DFT results

1. orthorhombic Al₆Co₅Ni (space group Immm): PET-OMat-S (machine-learned potential) volume of the unit cell (Z = 2) 280.4 Å³
2. tetragonal Ba₂CoNZn (space group P4/mmm): HISS+SOC cell volume (Z = 1) 117.7 Å³
3. tetragonal Pb₃S₅Zn₂ (space group I4/mmm): HISS+SOC unit-cell volume (Z = 2) 459.4 Å³
4. rhombohedral CdMg₄S₅ (space group R3m): DFT-r2SCAN conventional cell volume (hexagonal axes) 696.6 Å³, number of formula units Z 3
5. AgMo₆Se₈ Chevrel phase: DFT-r2SCAN volume of the unit cell (hexagonal axes, Z = 3) 944.5 Å³
6. delta-dinickel silicide: MACE-MPA-0 (machine-learned potential) conventional cell volume 131.4 Å³, number of atoms in the cell 12
7. orthorhombic AuCsO₂ (space group Pmmm): DFT-r2SCAN volume of the unit cell 79.08 Å³, number of formula units Z 1, volume per atom 19.77 Å³
8. orthorhombic AlCaMg (space group Imma): HISS volume of the unit cell 296.4 Å³, number of formula units Z 4
9. tetragonal InPd₂Y₂ (space group P4/mbm): DFT-r2SCAN cell volume (Z = 2) 219.9 Å³, volume per atom 21.99 Å³
10. orthorhombic AgCo₂La₂ (space group Cmmm): DFT-r2SCAN volume of the conventional unit cell (Z = 2) 227.2 Å³, volume per atom 22.72 Å³
11. tetragonal Ge₂RuV₅ (space group P4̄m2): DFT-PBEsol unit cell volume 103.6 Å³, number of formula units Z 1
12. rhombohedral AlGa₂N₃ (space group R3): SevenNet-l3i5 (machine-learned potential) conventional cell volume (hexagonal axes, Z = 6) 408.8 Å³
13. ThBi2 (space group P4/nmm): DFT-PBEsol conventional cell volume 185.8 Å³, number of atoms in the cell 6, volume per atom 30.97 Å³
14. cubic BPt₃Zr (space group Pm3̄m): DFT-HSE06 unit cell volume 76.43 Å³, number of atoms in the cell 5
15. MgCo4Ge6 (space group I-42m): DFT-r2SCAN volume of the conventional unit cell (22 atoms) 320.3 Å³
16. cubic Kr (krypton) (space group Fm3̄m): HSE06+D3 volume of the conventional unit cell (4 atoms) 218.2 Å³